DFT results

Y2ZnGa2O7 (Pnnm) by r2SCAN → net magnetic moment μ 0.0 μ_B/atom
TiN (100) (Fm-3m) on FeGa3 (001) (P4_2/mnm) by r²SCAN+rVV10 (remark: this method failed a lab check: work of separation) → interfacial work of separation 1.34 J/m2
La2ScPd3Sn4 (P-4m2) by r2SCAN → magnitude of CQ(Sc) 3.74 MHz, max. NQR freq. (Sc) 0.802 MHz
Y3InGa (Fmm2) by r2SCAN → number of electrons in occupied 4d states per Y atom 1.9, centre of gravity of the occupied Y 4d states with respect to the Fermi energy -1.49 eV, number of electrons in occupied 5s states per In atom 1.1, centre of gravity of the occupied In 5s states with respect to the Fermi energy -5.67 eV, number of electrons in occupied 5p states per In atom 2.5, centre of gravity of the occupied In 5p states with respect to the Fermi energy -1.59 eV
Rb3GePSe7 (P-1), Cl-on-Se substitution, 2i site, fractional coordinates 0.47, 0.48, 0.7, growth regime where this defect forms most readily by r²SCAN+rVV10 with HSE06 band edges → formation energy at the VBM for charge state +1 0.18 eV, formation energy at the VBM for charge state 0 1.07 eV, formation energy at the VBM for charge state -1 2.40 eV
TiCoPt6 (P4/mmm) by r²SCAN + SOC → spin magnetisation 0.31 T
Au2GaBi (Pmmn) by r2SCAN → free-carrier plasma energy without interband screening 6.04 eV, lowest bare plasma energy over all polarisations 5.63 eV, lowest plasmon energy ħω_pl 11.66 eV, plasmonic quality factor −ε1/ε2 at 633 nm 1.1, opaque-surface solar absorptance α_sol 24 %, luminous transmittance of a 10 nm thick film 21 %
Ti2VFe (P4/mmm), (110) surface, 6.2 Å film by r2SCAN (remark: doubtful) → work function φ 4.3 eV
Sc5Zr4Zn (P4/mmm) by r2SCAN → elastic constant C11 124 GPa, elastic constant C12 33.5 GPa, elastic constant C13 57.1 GPa, elastic constant C33 105 GPa, elastic constant C44 50.7 GPa, elastic constant C66 32.3 GPa
In2O3-Al2O3-Ga2O3-SnO2 glass (15 mol% Al2O3, 14 mol% Ga2O3 and 13.1 mol% SnO2, balance In2O3) by r²SCAN+rVV10 (remark: a learned potential made the glass) → amorphous limit of thermal conductivity (Cahill–Pohl) at room temperature 0.97 W m-1 K-1, Cahill-Pohl minimum thermal conductivity at high temperature 1.1 W m-1 K-1, longitudinal speed of sound 5.24 km s⁻¹, vT 2.71 km s⁻¹
Si6CGe5 (C2) by WC (remark: doubtful: the gap is so narrow that the bands may be crossed or inverted) → calculated Eg 0.1 eV
KBa4(BO3)3 (Ama2) by r2SCAN → energy above the hull (EAH) 0.0 meV per atom, cohesive energy Ec 6.05 eV atom⁻¹, density 4.75 g/cm^3
TiRhAs(112) (Pnma) by PBEsol → surface formation energy 1.8 J/m2
R32 Ni3Se2(10-11) on P42/mnm FeGa3(001) by r²SCAN+rVV10 (remark: this method failed a lab check: work of separation) → interfacial work of separation 1.96 J/m2
K2MgH4 (I4/mmm) by r2SCAN → B/G 1.30, longitudinal speed of sound 5.52 km s⁻¹, transverse speed of sound 3.40 km s⁻¹, mean acoustic wave velocity 3.75 km s⁻¹, Debye temperature θD 448 K, minimal lattice thermal conductivity (k_min) 1.1 W m-1 K-1
Ba2Ti11O24 (P1) by r2SCAN (remark: without LO-TO splitting) → ω_max(Γ) 840 cm-1
Ag2SiTe3 (P21/c) by r²SCAN+rVV10 → electron effective mass m* 0.55 mₑ
RhCu2Zn6 (C2/m) by r2SCAN → real dielectric function ε1(633 nm) -6.8, imaginary relative permittivity (2nk) at 633 nm 20
AgCd2InSe4 (I-42m) by r²SCAN+rVV10 → average Ag vibrational frequency ωav 74 cm-1, average Cd vibrational frequency ωav 98 cm-1, average In vibrational frequency ωav 124 cm-1, average Se vibrational frequency ωav 148 cm-1
α-WCl6 by PBE+U → formation energy -0.9 eV atom⁻¹ [measured: formation enthalpy = -593.71 kJ/mol, or -0.87906 eV/atom (α, single crystal, 298.15 K, solution calorimetry)]
Ca6N3Br2Cl (P-3m1) by r2SCAN → magnitude of CQ(Cl) 4.54 MHz, max. NQR freq. (Cl) 2.27 MHz
ScRh6Al5 (Cmmm) by r2SCAN → plasma frequency 4.11 eV, Fermi velocity vF (rms) 6.28 ×10⁵ m/s, ρ0 × λ 20.3 ×10⁻¹⁶ Ω m², lowest plasma frequency ωp 3.67 eV, ωp,max 4.46 eV, resistivity–mean free path product along the best axis 18.3 ×10⁻¹⁶ Ω m²
Na3Y(BO3)2 (P2_1/c) by r2SCAN → low-frequency dielectric constant 9
TaGe (Cmmm) by rev-vdW-DF2 → calculated Eg 0.0 eV
Na2Cu2CrSe4 (C2/m) by r2SCAN → net magnetic moment μ 0.3 μ_B/atom
WFeRuIr (Pmmm) by r²SCAN + SOC → Fe orbital moment for magnetization along the a axis 0.064 Bohr magnetons, orbital magnetic moment of iron with spins along the b axis 0.061 Bohr magnetons
VPt3 (Pm-3m) by MN15-L → DOS within ~0.2 eV of EF 1.010 states/eV per atom, average Fermi velocity 2.939 10⁵ m/s, spin polarisation near the Fermi level 68.25 %, maximum atom-resolved spin moment 2.048 Bohr magnetons [measured: VPt3 (phase not stated): ordered moment = 1 μB (for V, 1.7 K, atomically ordered)]
Sr2Al2Si3 (C2/m) by r2SCAN → Bader partial charge averaged over Sr sites 1.37 e, Bader partial charge averaged over Al sites 1.69 e, Bader partial charge averaged over Si sites -2.04 e
Hf2NiAl8 (P4/mmm) by r2SCAN → incompressibility 117 GPa
BaPdUO6 (P-31c) by r2SCAN → minimum Pd–O interatomic distance 2.01 Å, minimum U–O interatomic distance 2.09 Å, minimum Ba–O interatomic distance 2.69 Å
MgVN2 (R-3m), spins alternating (11-20) planes by HISS (remark: doubtful: it includes the strain energy of another functional's geometry) → relative energy vs. FM start 68.01 meV per V atom
K4CdBr6 (R-3c) by r²SCAN+rVV10 → band gap pressure coefficient 69.0 meV/GPa, calculated hydrostatic deformation potential of the gap (dE_g/dlnV) -1.26 eV, calculated derivative of the smallest direct gap with respect to ln V -1.43 eV, bulk modulus B 18.3 GPa